Calculated properties

With r2SCAN, we obtain for Rb3TaTe4 in I-43m a calculated density of 4.51 g/cc, a decomposition energy ΔE_d (compound minus competing phases) of 41 meV/atom and an E_coh of 3.37 eV/atom. With r2SCAN, we obtain for Be2Ti4ZrN2 in I4/mmm a calculated density of 4.85 g/cc, a decomposition energy ΔE_d (compound minus competing phases) of 81 meV/atom, an E_coh of 5.59 eV/atom and a Fermi-level density of states of 0.49 per eV per atom. With r2SCAN, we obtain for Nb2CeO6 in Cmmm a calculated density of 5.68 g/cc, a decomposition energy ΔE_d (compound minus competing phases) of 33 meV/atom, an E_coh of 6.92 eV/atom and a Fermi-level density of states of 0.28 per eV per atom. With PBE, we obtain for Ru2SnTeS2 in P2_1 a calculated density of 7.46 g/cc, a decomposition energy ΔE_d (compound minus competing phases) of 29 meV/atom and an E_coh of 4.58 eV/atom.